First-principles data

Q: What does MACE-MPA-0 (machine-learned potential) give for As1 Ti1 Zr1 [I4/mmm]?
A: The unit-cell volume (Z = 4) is 210.8 Å³.

Q: What does GGA-PBEsol give for F3 Li1 V1 [R-3]?
A: The unit-cell volume (hexagonal axes) is 304.3 Å³, the number of atoms in the cell is 30 and the volume per atom is 10.14 Å³.

Task: estimate the r²SCAN result for Cr1 O4 Ta1 [Pbcn].
Answer: unit-cell volume 253.2 Å³ and number of atoms in the cell 24

Task: estimate the r2SCAN+rVV10 result for B4 Ca1 O7 [R-3].
Answer: unit-cell volume (hexagonal axes) 363.2 Å³, number of formula units Z 3 and volume per atom 10.09 Å³

Task: estimate the HSE result for Cu1 Ir1 Sn1 Zn1 [I-4m2].
Answer: unit-cell volume 120.5 Å³ and number of atoms in the cell 8

Q: What does GGA-PBE give for WVO4 [Cmmm]?
A: The unit-cell volume (Z = 2) is 129.7 Å³.

Task: estimate the CHGNet 0.3.0 (machine-learned potential) result for Mg2CrWO8 [Amm2].
Answer: unit-cell volume 323.7 Å³, number of formula units Z 2 and volume per atom 13.49 Å³

Task: estimate the GGA-PBEsol result for Hf1 O6 Sr2 Ti1 [Amm2].
Answer: unit-cell volume (20 atoms) 258.8 Å³

Task: estimate the r²SCAN result for Al3 Ir1 Ni1 Pt1 [P4mm].
Answer: unit-cell volume 79.24 Å³, number of formula units Z 1 and volume per atom 13.21 Å³

Task: estimate the r²SCAN result for B1 Pd4 [C2/c].
Answer: unit-cell volume (20 atoms) 272.0 Å³

Task: estimate the HSE result for Na2SO3 [P-3].
Answer: unit-cell volume (Z = 2) 159.5 Å³

Q: What does GGA-PBEsol give for Au1 In3 Rh2 Y3 [P-62m]?
A: The unit-cell volume (Z = 1) is 189.9 Å³ and the volume per atom is 21.10 Å³.

Task: estimate the PET-MAD-S 1.6+D3(BJ) (machine-learned potential) result for HgTe [F-43m].
Answer: unit-cell volume 279.1 Å³ and number of atoms in the cell 8

Task: estimate the r2SCAN+U+rVV10 result for Br6 K1 Mn1 W1 [Cm].
Answer: unit-cell volume 1146 Å³, number of formula units Z 4 and volume per atom 31.84 Å³

Q: What does r2SCAN+D3(BJ) give for B2 In1 N2 Sb1 [P3m1]?
A: The unit-cell volume is 72.12 Å³ and the number of formula units Z is 1.

Task: estimate the PBEsol+D3(BJ) result for 4H-GeC [P63mc].
Answer: unit-cell volume 94.49 Å³ and number of formula units Z 4

Task: estimate the r²SCAN result for C2 Hf4 S1 Sb1 [P-6m2].
Answer: unit-cell volume (8 atoms) 128.6 Å³

Task: estimate the r²SCAN result for Be1 Ca2 N2 [I4/mmm].
Answer: unit-cell volume (Z = 2) 144.5 Å³

Q: What does vdW-DF-cx give for Ba1 S1 Sb1 Se2 [P21/c]?
A: The unit-cell volume (20 atoms) is 551.2 Å³.

Task: estimate the r²SCAN result for N3 Sc1 Zr2 [P63mc].
Answer: unit-cell volume (12 atoms) 142.1 Å³

Q: What does r²SCAN give for RbTaF6 [P63/mmc]?
A: The unit-cell volume (16 atoms) is 418.4 Å³.

Q: What does PET-OMAD-S (machine-learned potential) give for Ca2 Cd1 Te4 Zn1 [I-4]?
A: The unit-cell volume is 584.8 Å³, the number of formula units Z is 2 and the volume per atom is 36.55 Å³.

Task: estimate the r²SCAN result for CaRuSiSe5 [P21].
Answer: unit-cell volume 378.9 Å³ and number of atoms in the cell 16

Q: What does PW91 give for B1 ZnO?
A: The unit-cell volume is 80.46 Å³ and the number of atoms in the cell is 8.